Calculated properties

With DFT (PBEsol), we obtain for Ag2AlGaSTe3 [P1] a unit cell volume of 218.5 Å³, a number of formula units Z of 1 and a volume per atom of 27.31 Å³. With r²SCAN+rVV10, we obtain for Ba2CuF2Sb [R3m] a unit cell volume (hexagonal axes) of 437.9 Å³ and a number of formula units Z of 3. Calculations on N6NbTa5 [Cm] with r2SCAN meta-GGA yield a unit cell volume of 273.1 Å³, a number of atoms in the cell of 24 and a volume per atom of 11.38 Å³. With PET-OMat-S (machine-learned potential), we obtain for ordered Hf0.5Ti0.5O2 [P2_12_12] a unit cell volume (12 atoms) of 137.5 Å³.